1. MgO (space group Fm-3m, #225), +3% shear strain between [001] and [110]: r²SCAN computed Eg^dir 5.608 eV [experiment: unstrained MgO (magnesia, Fm-3m): band gap 7.8 eV]